Simulation summary

1. hexagonal Pt2TaGa (space group P63/mmc, No. 194): r²SCAN unit-cell volume (8 atoms) 130.4 Å³, volume per atom 16.30 Å³
2. CoSbSe2S (space group Pnma): r²SCAN+rVV10 unit cell volume 411.4 Å³, number of formula units Z 4
3. Hf3Nb2Sb3 (space group P4/mmm): r²SCAN volume of the conventional unit cell (Z = 1) 175.7 Å³
4. tetragonal SrNbNO2 (space group I4cm, No. 108): SevenNet-0 (machine-learned potential) volume of the unit cell (Z = 4) 273.3 Å³, volume per atom 13.67 Å³
5. tetragonal RhAuZn2 (space group P4/mmm, No. 123): r²SCAN volume of the conventional unit cell 57.24 Å³, number of atoms in the cell 4
6. orthorhombic InBAsSb (space group Pmm2, No. 25): PET-OMat-S (machine-learned potential) unit-cell volume (Z = 2) 186.0 Å³
7. orthorhombic Pd3Cu5 (space group Cmmm, No. 65): r²SCAN conventional cell volume (16 atoms) 205.7 Å³
8. monoclinic RhZn2Ga (space group P21/m, No. 11): PBEsol unit-cell volume 111.1 Å³, number of formula units Z 2
9. WS3 (space group Pm-3m): optB88-vdW cell volume V (4 atoms) 102.9 Å³
10. rhombohedral YSc2MgAu4 (space group R-3m, No. 166): r²SCAN unit cell volume (hexagonal axes) 479.8 Å³, number of atoms in the cell 24
11. L10 PtFe: PBEsol unit cell volume (Z = 1) 26.80 Å³
12. trigonal ordered Mg0.5Cd0.5S0.5Se0.5 (space group P3m1, No. 156): PBEsol conventional cell volume 101.4 Å³, number of atoms in the cell 4
13. Ta3HfC2 (space group P63/mmc): AM05 unit cell volume (12 atoms) 168.3 Å³
14. trigonal Sr2MgS3 (space group P-3m1, No. 164): PBEsol cell volume (Z = 1) 139.8 Å³, volume per atom 23.29 Å³
15. trigonal CuNiAl3 (space group P3m1, No. 156): PBE unit cell volume 71.94 Å³, number of atoms in the cell 5
16. cubic Nb2CrMn (space group Fm-3m, No. 225): r²SCAN unit cell volume 230.9 Å³, number of atoms in the cell 16
17. hexagonal Hf4ZnC2S (space group P-6m2, No. 187): r²SCAN volume of the unit cell 125.0 Å³, number of atoms in the cell 8, volume per atom 15.62 Å³
18. Nb2V3Al (space group R-3m): PET-MAD-S 1.6 (machine-learned potential) unit cell volume (hexagonal axes) 279.5 Å³, number of atoms in the cell 18, volume per atom 15.53 Å³
19. rhombohedral Zn3InAlS6 (space group R3m, No. 160): HSE06+D3(BJ) conventional cell volume (hexagonal axes, Z = 3) 650.2 Å³
20. monoclinic Ba6Ge2O (space group P21/c, No. 14): r²SCAN cell volume (Z = 2) 682.2 Å³
21. tetragonal YCo2Ge2 (space group I4/mmm, No. 139): r²SCAN conventional cell volume (Z = 2) 155.2 Å³, volume per atom 15.52 Å³
22. cubic SrSnHfTiO6 (space group F-43m, No. 216): PBEsol unit cell volume (Z = 4) 509.9 Å³
23. tetragonal IrPt4 (space group I4/m, No. 87): PBEsol unit cell volume (Z = 2) 148.3 Å³, volume per atom 14.83 Å³
24. cubic LaO (space group Fm-3m, No. 225): WC unit cell volume 132.9 Å³, number of formula units Z 4